Q: What does r2SCAN+rVV10 give for tetragonal Cu2HgGeS4(001) on top of tetragonal Cu2ZnGeSe4(001)?
A: The ideal work of separation (W_sep) is 1.03 J/m², the shortest interatomic distance across the interface is 2.27 Å and the interface dipole is -0.05 eV.

Task: estimate the r²SCAN result for trigonal Ga5 O14 Si1 Y3 in No. 143.
Answer: hole effective mass in the ab plane 11 mₑ and mh* (∥ c) 3.9 mₑ

Task: estimate the HSE06 result for B-site C paired with B-site Al in h-boron nitride in No. 194 (remark: some electrons of Al_B–C_B(-2) may be the host's own; the host may rearrange around Al_B–C_B(-2); some electrons of Al_B(-2) may be the host's own).
Answer: binding energy for Fermi level at the conduction band minimum (energy released on pairing) 0.12 eV

Task: estimate the r2SCAN+U result for cubic Co4 Cu3 Mg1 O12 in No. 204.
Answer: Cu 3d contribution to N(EF) in states per eV per Cu atom 0.019, Co 3d contribution to N(EF) in states per eV per Co atom 0.53 and O 2p contribution to N(EF) in states per eV per O atom 0.39